Computed values

Formula & Space group & System & Functional & Remark & E$_{form}$ [eV/atom] & experimental value \\
\hline
hexagonal Y$_3$La & P$\bar{6}$m2, No. 187 & - & hybrid DFT (HSE06) & - & 0.0 & - \\
Cs2TaBr6 & P-3m1 & - & DFT-PBEsol & - & -1.5 & - \\
tetragonal MnCo$_3$Fe$_2$ & P4mm, No. 99 & - & r2SCAN+rVV10 & - & 0.0 & - \\
C20H12N4NiS8 & P-1 & - & r2SCAN+rVV10 & - & 0.1 & - \\
monoclinic Ga$_2$In$_5$Sc$_4$ & P2/m, No. 10 & - & DFT (r2SCAN) & - & -0.5 & - \\
triclinic C$_{10}$H$_5$BrF$_6$O$_3$S & P$\bar{1}$, No. 2 & - & r2SCAN+rVV10 & - & -0.7 & - \\
hexagonal Zr$_3$N$_2$S & P6$_3$/mmc, No. 194 & - & DFT (LDA) & doubtful: it includes the strain energy of another functional's geometry & -2.1 & - \\
orthorhombic AlZn$_2$NO$_2$ & Cmc2$_1$, No. 36 & - & hybrid DFT (HSE06) & - & -1.6 & - \\
anti-CdI2-type Ta$_2$C & - & - & hybrid DFT (HSE06) & - & -0.8 & formation enthalpy = -203 kJ/mol (298 K) \\
rhombohedral Ag$_{12}$Ni$_3$CuNb$_8$ & R$\bar{3}$m, No. 166 & - & DFT-PBEsol & - & 0.4 & - \\
GeO(OH)2 & P21 & - & r2SCAN+rVV10 & - & -1.4 & - \\
monoclinic BaBe$_2$B$_2$O$_6$ & C2/c, No. 15 & - & DFT (r2SCAN) & - & -3.0 & - \\
rhombohedral GaRhMo$_3$V$_3$ & R$\bar{3}$, No. 148 & SL with (m, n) = (2, 2) & AM05 & doubtful: it includes the strain energy of another functional's geometry & -0.2 & - \\
NiAs2O6 & P-31m & - & r2SCAN+U & - & -1.4 & - \\
Nb2PdTe6 & C2/m & - & vdW-DF-cx & - & -0.4 & - \\
orthorhombic RbC$_3$O$_3$N$_7$ & Pca2$_1$, No. 29 & - & DFT (r2SCAN) & - & 0.1 & - \\
monoclinic Fe$_5$Mn$_3$Ca$_2$Sr$_6$O$_{24}$ & P2, No. 3 & - & r2SCAN+U & - & -2.3 & - \\
orthorhombic ZnBa$_2$Sb$_2$ & Ibam, No. 72 & - & DFT (r2SCAN) & - & -1.1 & - \\
monoclinic Ta$_3$ZrLaO$_{11}$ & C2, No. 5 & - & DFT (r2SCAN) & - & -3.4 & - \\
monoclinic RuBiTe & P2$_1$/c, No. 14 & - & r2SCAN+rVV10 & - & -0.2 & - \\
orthorhombic Co$_5$Cr$_2$W$_2$TiGe$_5$ & Imm2, No. 44 & - & DFT (r2SCAN) & - & -0.1 & - \\
tetragonal ZnCuAgSiTe$_4$ & I$\bar{4}$, No. 82 & - & HSE06+D3 & - & -0.2 & - \\
monoclinic Au$_3$RhIr$_2$Fe$_6$ & C2/m, No. 12 & - & DFT-PBEsol & - & 0.1 & - \\
PrAs & Fm-3m & - & r2SCAN-L & - & -1.7 & formation enthalpy = -73.4 kcal/mol (NaCl structure) \\